Simulation summary

Crystal	Symmetry	Theory	Result
Na2AgP2O7	C2/c, No. 15	r2SCAN	unit-cell volume 641.3 Å³; number of formula units Z 4
Ba3La	Cmmm, No. 65	LDA	volume of the unit cell (8 atoms) 369.2 Å³